Computed values

β-bismuth trioxide, F$_\text{O}$, site 8e at 0.18 0.21 0.55 / DD-RSH-CAM / charge-state transition level (+/0) referenced to the VBM 3.27 eV / charge-state transition level (+/0) under the CBM 0.00 eV
Cu$_{15}$Ge$_{4}$ (No. 220) / r²SCAN / mean net atomic charge of Cu from Bader analysis 0.04 e / mean net atomic charge of Ge from Bader analysis -0.14 e
CuAuO2 (R-3m) / r²SCAN / Cu 3d PDOS per atom integrated over occupied states 9.0 / occupied Cu 3d band centre relative to E$_{F}$ -3.77 eV / Au 5d PDOS per atom integrated over occupied states 9.3 / occupied Au 5d band centre relative to E$_{F}$ -3.81 eV / O 2p PDOS per atom integrated over occupied states 5.0 / occupied O 2p band centre relative to E$_{F}$ -4.44 eV
Ti2NbMo2 (R-3m) / r²SCAN / density of states at the Fermi level 1.07 per eV per atom
Cd$_{2}$Zn$_{2}$Se$_{3}$Te (No. 160) / PET-OMAD-S (machine-learned potential) / B$_{0}$ 53 GPa
TiS$_{3}$ (titanium trisulphide) (No. 11) / r²SCAN+rVV10 / elastic shear modulus 27.5 GPa / elastic modulus (E) 68.4 GPa / ν 0.24 / crystal density 3.22 g/cc / modulus of hydrostatic compression 39.2 GPa / universal elastic anisotropy index 2.8 [expt.: density = 3.25 g/cm³ (x-ray)]
In$_{8}$TeS$_{2}$Se$_{5}$ (No. 6), sheet, 1 layer / r²SCAN+D3(BJ) / cleaving energy 0.26 J m⁻²
MgFeIrO$_{6}$ (No. 163) / r²SCAN+U / plasma energy ħω_p 1.47 eV / r.m.s. Fermi speed 1.73 ×10⁵ m/s / product of resistivity and mean free path 42.2 ×10⁻¹⁶ Ω m² / plasma frequency along the direction where it is lowest 1.45 eV / largest principal value of ω$_{p}$ 1.51 eV / ρλ along the most favorable axis 38.3 ×10⁻¹⁶ Ω m²
Fd-3m MgCu2(111) on Fm-3m PbS(111) / r²SCAN+rVV10 (remark: this method failed a lab check: work of separation) / work of separation W$_{sep}$ 1.51 J m⁻²
Mg$_{4}$V$_{2}$O$_{9}$ (No. 165), electrons / r²SCAN + SOC (remark: The electrons are so heavy that they may hop rather than move in bands, which the calculation assumes) / thermopower S with 1e+18 carriers/cm³ at 900 K -873 μV/K / thermopower S with 1e+19 carriers/cm³ at 900 K -674 μV/K / thermopower S with 1e+20 carriers/cm³ at 900 K -476 μV/K / thermopower S with 1e+21 carriers/cm³ at 900 K -278 μV/K
SnWS$_{2}$Se$_{2}$ (No. 12) / mBEEF (remark: doubtful: it includes the strain energy of another functional's geometry) / E$_{f}$ -0.25 eV per atom
Th3Bi2N2 (I4/mmm), (103) surface / r²SCAN / surface formation energy 0.88 J m⁻²
RbAu$_{3}$Ga$_{2}$ (No. 62) / r²SCAN / absorptive part of the interband relative permittivity at 3 eV 9.2 / absorptive part of the interband relative permittivity at 5 eV 4.4
Ba$_{2}$TaO$_{4}$ (No. 139) / Eliashberg theory (on r²SCAN's linear response, with PBEsol's spin-orbit correction) / γ (r2SCAN, with SOC correction if any) 6.46 mJ/(mol K²) / superconducting transition temperature from anisotropic Eliashberg theory in r2SCAN, including any correction for spin-orbit coupling 0.3 K / dimensionless e-ph coupling constant 0.38 / isotropic Eliashberg T$_{c}$ 0.3 K / clean-limit λ$_{L}$ (r2SCAN, SOC-corrected where applicable) 73 nm / intrinsic coherence length ξ$_{0}$ (r²SCAN, SOC-corrected where applicable) 1732 nm
CuAgGe$_{2}$N$_{2}$O$_{2}$ (No. 6) / GGA-PBEsol / polycrystalline longitudinal sound velocity 4.799 km s⁻¹ / isotropic aggregate V$_{S}$ 2.761 km s⁻¹ / Debye temperature from elastic wave velocities 379.7 K
B$_{2}$PAs (No. 160), +2.4% biaxial strain in the (10-10) plane, other dimensions held / HSE / electron effective mass 0.29 m₀
Be$_{2}$Si$_{2}$As$_{3}$P (No. 5), V$_\text{As}$, site 4c at 0.25 0.26 0.77 / HSE / charge-state transition level (+/0) referenced to the VBM 0.78 eV / charge-state transition level (+/0) under the CBM 0.82 eV / charge-state transition level (0/−) referenced to the VBM 1.33 eV / charge-state transition level (0/−) under the CBM 0.27 eV
TaPtS$_{5}$ (No. 63) / r²SCAN+rVV10 / CIELAB lightness 67 / CIE 1976 a* coordinate -4 / b* -2 / CIELAB chroma C* 4
Si$_{5}$C (No. 156), at 4 GPa / r²SCAN / softest optical mode frequency at q = 0 (negative if unstable) 104.0 cm^-1
BaSi(PO$_{4}$)$_{2}$ (No. 12), Nb$_\text{Si}$ / r²SCAN with HSE06 band edges / number of singly occupied orbitals in the +1 charge state 0.00 / number of singly occupied orbitals in the 0 charge state 1 / number of singly occupied orbitals in the -1 charge state 2 / number of singly occupied orbitals in the -2 charge state 1
La$_{4}$RhInGe$_{4}$ (No. 12) / r²SCAN / stiffness coefficient c$_{46}$ -0.5 GPa
AgPdRhO$_{4}$ (No. 74), electrons / HSE06 + SOC / thermopower S with 1e+18 carriers/cm³ at 300 K -468 μV/K / thermopower S with 1e+19 carriers/cm³ at 300 K -279 μV/K / thermopower S with 1e+20 carriers/cm³ at 300 K -154 μV/K / thermopower S with 1e+21 carriers/cm³ at 300 K -75 μV/K
TiWC (No. 109) / optB86b-vdW / N(E) within ~0.4 eV of E$_{F}$ 0.434 states/eV per atom
4H-aluminium nitride (No. 186) / GW (G0W0@r²SCAN) / calculated band gap 6.11 eV [expt.: AlN (4H, P63mc): band gap = 5.9 eV (film, 298 K, approximate value, epitaxial layer on 4H-SiC, reflectance spectra)]